At the PBEsol, Reuss's bound at 300 K level, Ag3F2 (C2/m) shows a PBEsol-calculated K_Reuss at room temperature of 65 GPa.

According to PBEsol, Reuss's bound at 300 K, PaIr2P2 (No. 164) has a PBEsol-calculated K_Reuss at room temperature of 199 GPa.

According to PBEsol, Reuss's bound at 300 K, CaLu2O4 (Fd-3m) has a PBEsol-calculated K_Reuss at room temperature of 124 GPa.

At the PBEsol, Reuss's bound at 300 K level, Yb3AuIn3Ge2 (No. 189) shows a PBEsol-calculated K_Reuss at room temperature of 62 GPa.

According to PBEsol, Reuss's bound at 300 K, Be4B (No. 129) has a PBEsol-calculated K_Reuss at room temperature of 132 GPa. In experiments on Be4B (P4/nmm), the bulk modulus is 132 GPa (ceramic, contains BeO and BeB2 impurities and some porosity).

According to PBEsol, Reuss's bound at 300 K, Li2MgIn (Fm-3m) has a PBEsol-calculated K_Reuss at room temperature of 28.4 GPa.

According to PBEsol, Reuss's bound at 300 K, ScB2C2 (No. 26) has a PBEsol-calculated K_Reuss at room temperature of 167.6 GPa.

According to PBEsol, Reuss's bound at 300 K, BaCa (Pm-3m) has a PBEsol-calculated K_Reuss at room temperature of 11.8 GPa.